Computed values

SevenNet-0 (machine-learned potential) predicts that the lanthanum gold silicide LaAu$_{2}$Si$_{2}$ (space group I4/mmm) has a volume of the unit cell (10 atoms) of 199.1 Å³.
DFT (PBE) gives TiNiGeSi (space group Pm) a volume of the unit cell (Z = 2) of 116.6 Å³.
DFT (r2SCAN) gives the zinc platinum oxide Zn$_{2}$PtO$_{4}$ (space group Imma) a volume of the unit cell (Z = 4) of 312.8 Å³ and a volume per atom of 11.17 Å³.
DFT (PBEsol) gives Zn$_{2}$SnGeO$_{6}$ (space group R3) a volume of the unit cell (hexagonal axes) of 327.4 Å³ and a number of formula units Z of 3.